Calculated properties

Within r2SCAN with HSE06 band edges, the point defect Va_Ti in Mg3 N6 Ti2 Zr1 in C2/m (remark: further charges may be stable; By its imaginary polar vibration the perfect crystal would distort at 0 K, and these numbers are for the undistorted form) is found to have a transition level above valence band (+2/-4) of 0.65 eV and a transition level below conduction band (+2/-4) of 0.86 eV.
Within HSE06, the point defect Sm_Cd in Ag2 Cd1 Si1 Te4 in I4̄2m (remark: 4f levels left out) is found to have a transition level above valence band (+1/0) of 1.10 eV and a transition level below conduction band (+1/0) of 0.01 eV.
Within PBE0, the (Al_Hf–Sr_Hf) defect complex in ferroelectric orthorhombic HfO₂ (remark: the host may rearrange around Al_Hf–Sr_Hf(+3); the host may rearrange around Al_Hf–Sr_Hf(0)) is found to have a transition level above valence band (+3/0) of 0.82 eV.
The point defect Ge_Bi in Bi2 Ge1 O5 in Cmc2₁ was studied in DD-RSH-CAM, where its transition level above valence band (+3/+1) equals 1.39 eV, its transition level below conduction band (+3/+1) equals 3.49 eV, its transition level above valence band (+1/-1) equals 3.13 eV and its transition level below conduction band (+1/-1) equals 1.75 eV.
The point defect Cdᵢ in zinc blende CdSe in F4̄3m was studied in r2SCAN+rVV10 with HSE06 band edges (remark: further charges may be stable), where its transition level above valence band (+2/+1) equals 1.46 eV, its transition level below conduction band (+2/+1) equals 0.06 eV, its transition level above valence band (+1/0) equals 1.51 eV and its transition level below conduction band (+1/0) equals 0.01 eV.
The point defect S_F in F6 Sr1 Zr1 in Cmme (8m site at (0, 0.08, 0.15)) was studied in r2SCAN with HSE06 band edges (remark: further charges may be stable), where its transition level above valence band (+3/+1) equals 3.37 eV, its transition level below conduction band (+3/+1) equals 5.35 eV, its transition level above valence band (+1/0) equals 4.09 eV, its transition level below conduction band (+1/0) equals 4.63 eV, its transition level above valence band (0/-1) equals 4.29 eV and its transition level below conduction band (0/-1) equals 4.43 eV.
The (Al_Zr–Hf_Zr) defect complex in m-ZrO₂ was studied in HSE06 (remark: the host may rearrange around Al_Zr–Hf_Zr(+1)), where its transition level above valence band (+1/0) equals 0.54 eV and its transition level below conduction band (+1/0) equals 4.67 eV.
Within HSE06, the point defect Va_N in N2 Si1 Sr1 in P2₁/c (4e site (0.29, 0.09, 0.92)) (remark: further charges may be stable) is found to have a transition level above valence band (+3/+2) of 0.28 eV, a transition level below conduction band (+3/+2) of 3.79 eV, a transition level above valence band (+2/+1) of 0.51 eV, a transition level below conduction band (+2/+1) of 3.57 eV, a transition level above valence band (+1/-1) of 3.06 eV and a transition level below conduction band (+1/-1) of 1.01 eV.
The point defect Al_Zn in Ag2 In2 S5 Zn1 in Cm was studied in HSE06, where its transition level above valence band (+1/0) equals 1.22 eV and its transition level below conduction band (+1/0) equals 0.02 eV.
Within HSE06, the point defect B_C in LiCa₂C₃H in P4/mbm (Wyckoff 2d, x = 0, y = 0.5, z = 0) (remark: further charges may be stable) is found to have a transition level above valence band (0/-1) of 0.00 eV and a transition level below conduction band (0/-1) of 2.00 eV.
Within DD-RSH-CAM, the point defect F_Te in Cd4 S1 Se2 Te1 in I4̄2m is found to have a transition level above valence band (+1/0) of 1.99 eV and a transition level below conduction band (+1/0) of 0.02 eV.
The point defect Ni_Ga in Ag1 Ga1 Se1 Te1 in Cc was studied in HSE06, where its transition level above valence band (0/-1) equals 0.10 eV and its transition level below conduction band (0/-1) equals 1.20 eV.
Within HSE06, the point defect C_O in Ba3 O9 W2 in R3̄c (Wyckoff position 36f (-0.0, 0.16, 0.09)) (remark: further charges may be stable) is found to have a transition level above valence band (+4/+3) of 2.50 eV, a transition level below conduction band (+4/+3) of 2.51 eV, a transition level below conduction band (+3/+2) of 2.47 eV, a transition level above valence band (+2/+1) of 2.96 eV, a transition level below conduction band (+2/+1) of 2.05 eV and a transition level above valence band (+1/-2) of 3.17 eV.
The point defect Va_O in O8 Sr1 Te3 in P4₂/m (Wyckoff position 8k (0.19, 0.59, 0.19)) was studied in r2SCAN with HSE06 band edges (remark: further charges may be stable), where its transition level above valence band (+2/0) equals 1.44 eV and its transition level below conduction band (+2/0) equals 2.28 eV.
The point defect Va_Ag in Ag2 S2 Se1 Sn1 in Cmc2₁ was studied in HSE06, where its transition level above valence band (0/-1) equals 0.07 eV and its transition level below conduction band (0/-1) equals 0.97 eV.
Within DD-RSH-CAM, the point defect Va_N in L-Mg₂NF (remark: further charges may be stable) is found to have a transition level above valence band (+3/+2) of 1.58 eV, a transition level below conduction band (+3/+2) of 3.31 eV, a transition level above valence band (+2/+1) of 2.00 eV, a transition level below conduction band (+2/+1) of 2.88 eV, a transition level above valence band (+1/0) of 4.84 eV and a transition level below conduction band (+1/0) of 0.04 eV.
S vacancy in AgGaGeS4 in I-4 was studied in DD-RSH-CAM, where its transition level above valence band (+2/0) equals 1.19 eV, its transition level below conduction band (+2/0) equals 2.54 eV, its transition level above valence band (0/-1) equals 2.54 eV, its transition level below conduction band (0/-1) equals 1.19 eV, its transition level above valence band (-1/-2) equals 3.03 eV and its transition level below conduction band (-1/-2) equals 0.71 eV.
The point defect Li_Ca in Ca1 P2 Sr2 in Ibam was studied in HSE06, where its transition level above valence band (+1/-1) equals 0.52 eV and its transition level below conduction band (+1/-1) equals 1.44 eV.
The point defect Ca_La in La1 Mg2 N4 Nb1 in Pmn2₁ was studied in HSE06 (remark: further charges may be stable), where its transition level above valence band (0/-1) equals 0.32 eV and its transition level below conduction band (0/-1) equals 3.18 eV.
The point defect Naᵢ in melt-quenched amorphous La–Si–O (18.2 at.% La, 18.2 at.% Si and 63.6 at.% O) (site-to-site average) was studied in r²SCAN (remark: the same calculation in HSE06 failed its lab check; a learned potential made the glass), where its transition level above valence band (+1/0) equals 4.15 eV.
Within DD-RSH-CAM, Ge on Zr's site in ZrGeO4 in I41/a is found to have a transition level above valence band (+4/+2) of 1.98 eV, a transition level below conduction band (+4/+2) of 4.99 eV, a transition level above valence band (+2/0) of 1.99 eV, a transition level below conduction band (+2/0) of 4.98 eV, a transition level above valence band (0/-2) of 4.37 eV and a transition level below conduction band (0/-2) of 2.60 eV.
Within r2SCAN with HSE06 band edges, the point defect Hᵢ in B6 Ca2 O11 in P2₁/c is found to have a transition level above valence band (+1/-1) of 3.79 eV and a transition level below conduction band (+1/-1) of 3.73 eV.
Interstitial Mg in MgCdO2 in R-3m was studied in r2SCAN with HSE06 band edges (remark: further charges may be stable), where its transition level above valence band (+2/+1) equals 2.75 eV and its transition level below conduction band (+2/+1) equals 0.18 eV.
Within DD-RSH-CAM, Nb on Zr's site in SrZrO3 in Pnma is found to have a transition level above valence band (+1/0) of 4.86 eV, a transition level below conduction band (+1/0) of 1.73 eV, a transition level above valence band (0/-1) of 5.37 eV, a transition level below conduction band (0/-1) of 1.22 eV, a transition level above valence band (-1/-2) of 5.95 eV and a transition level below conduction band (-1/-2) of 0.64 eV.
Within HSE06, vanadium incorporated on the Ti sublattice in Al4 O8 Ti1 in C2/m is found to have a transition level above valence band (+1/0) of 1.40 eV, a transition level below conduction band (+1/0) of 2.77 eV, a transition level above valence band (0/-1) of 2.93 eV and a transition level below conduction band (0/-1) of 1.24 eV.
Within HSE06, Ti on Ta's site in ZnTa2O6 in P42/mnm is found to have a transition level above valence band (+1/-1) of 0.83 eV, a transition level below conduction band (+1/-1) of 3.64 eV, a transition level above valence band (-1/-2) of 3.70 eV and a transition level below conduction band (-1/-2) of 0.77 eV.
The point defect N_O in Be1 K1 O4 P1 in Pna2₁ (site 4a: 0.25 0.04 0.23) was studied in r2SCAN with HSE06 band edges, where its transition level above valence band (+2/+1) equals 0.46 eV, its transition level below conduction band (+2/+1) equals 6.75 eV, its transition level above valence band (+1/0) equals 1.03 eV, its transition level below conduction band (+1/0) equals 6.17 eV, its transition level above valence band (0/-1) equals 3.17 eV and its transition level below conduction band (0/-1) equals 4.04 eV.
The point defect N_S in K2 S2 Se1 Th1 in C2/m was studied in r2SCAN+rVV10 with HSE06 band edges (remark: further charges may be stable), where its transition level above valence band (+2/+1) equals 0.62 eV, its transition level below conduction band (+2/+1) equals 3.04 eV, its transition level above valence band (+1/-1) equals 1.20 eV and its transition level below conduction band (+1/-1) equals 2.47 eV.
Within r2SCAN+rVV10 with HSE06 band edges, the point defect Hᵢ in Al2 Bi1 Sb1 in I4̄2d is found to have a transition level above valence band (+1/-1) of 0.33 eV and a transition level below conduction band (+1/-1) of 0.93 eV.
The point defect Va_S in olivine-type Ca₂SiS₄ (on the 8d position, fractional coordinates 0.17, 0.54, 0.27) was studied in DD-RSH-CAM (remark: further charges may be stable), where its transition level above valence band (+2/+1) equals 2.19 eV, its transition level below conduction band (+2/+1) equals 3.09 eV, its transition level above valence band (+1/0) equals 2.51 eV and its transition level below conduction band (+1/0) equals 2.77 eV.
Within DD-RSH-CAM, the point defect Va_Cu in Ba1 Cu1 F1 Se1 in P4/nmm is found to have a transition level above valence band (0/-1) of 0.10 eV and a transition level below conduction band (0/-1) of 3.32 eV.
The point defect Mg_Sc in O4 Sc1 V1 in Cmcm was studied in DD-RSH-CAM (remark: further charges may be stable), where its transition level above valence band (0/-1) equals 1.97 eV and its transition level below conduction band (0/-1) equals 4.28 eV.